DFT-r2SCAN gives monoclinic Lu2Os2Si2C (No. 12) a permittivity at 633 nm (ε1) of 6.5 and a permittivity at 633 nm (ε2) of 16.
DFT-r2SCAN gives the (100) surface plane of orthorhombic Hf2ZrO (No. 65) a work function of 3.83 eV.
DFT-HSE06 gives tetragonal Ru2GaP (No. 123) (constrained to the Ru2AlP lattice) a density of states within about 0.2 eV of the Fermi level of 0.137 states/eV per atom.
DFT-r2SCAN gives Ba3HfF10 (Cmcm) an elastic constant (C11) of 99.9 GPa, an elastic constant (C12) of 48.3 GPa, an elastic constant (C13) of 51.6 GPa, an elastic constant (C22) of 96.5 GPa, an elastic constant (C23) of 44.7 GPa and an elastic constant (C33) of 100 GPa.
r2SCAN + spin-orbit coupling gives hole carriers in tetragonal Ga2GeTe (No. 122) (remark: The undoped crystal's own electrons and holes change the coefficient by 10 μV/K or more up to 10¹⁸ per cm³ at 900 K, and the second set's often at heavier doping and lower temperature too. Those values hang on the gap, and on giving electrons and holes the same relaxation time. r2SCAN usually makes a gap too narrow. HSE06 gives these bands a gap of 1.00 eV) a highest power factor over relaxation time (300 K) of 6.7 ×10¹⁰ W/(m K² s), a highest power factor over relaxation time (600 K) of 24 ×10¹⁰ W/(m K² s) and a highest power factor over relaxation time (900 K) of 49 ×10¹⁰ W/(m K² s).
DD-RSH-CAM gives an interstitial H atom in monoclinic LiTiF5 (No. 15) a transition level above valence band (+1/0) of 7.71 eV and a transition level above valence band (0/-1) of 10.19 eV.
DFT-r2SCAN gives triclinic Pd6Pt2Au3 (No. 2) a calculated band gap of 0.00 eV.
DFT-r2SCAN gives the (113) surface plane of monoclinic Co8Pt3 (No. 12) (terminated by Co8Pt3 over Co8Pt3) a work function of 5.07 eV.
r2SCAN+rVV10 predicts that orthorhombic RbAsH2 (No. 59) has a net moment of 0.00 μB/atom.
DFT-r2SCAN predicts that Sc3Ir7P4 (C2/m) has an electrons per atom (filled shells, Sc 3d) of 1.9, a band centre from the Fermi level (filled shells, Sc 3d) of -3.02 eV, an electrons per atom (filled shells, Ir 5d) of 7.9, a band centre from the Fermi level (filled shells, Ir 5d) of -3.76 eV, an electrons per atom (filled shells, P 3p) of 3.5 and a band centre from the Fermi level (filled shells, P 3p) of -6.09 eV.
r2SCAN+D3(BJ)-ATM predicts that the (100) surface plane of orthorhombic silver aluminate (13.4 Å thin film) has a calculated smallest direct gap of 1.262 eV.
DFT-r2SCAN gives hexagonal YRh3Cu2 (No. 191) an interband ε2 (3 eV) of 11 and an interband ε2 (5 eV) of 6.0.
OFR2 gives BaPt3Ga2 (P6/mmm) a volume of 18.7 Å³/atom.
DFT-r2SCAN predicts that orthorhombic CeCu2Al5 (No. 71) has a magnetisation of 0.083 T and a spin polarisation at Fermi level of 4 %.
In experiments on Mg(OH)2 (P-3m1), the formation enthalpy is -924.66 kJ/mol (298 K). DFT-HSE06 gives brucite Mg(OH)2 (P-3m1) an energy of formation of -1.80 eV/atom.
PET-OMAD-S (machine-learned potential) gives trigonal Zn6S3SeTe2 (No. 156) a bulk modulus of 62 GPa.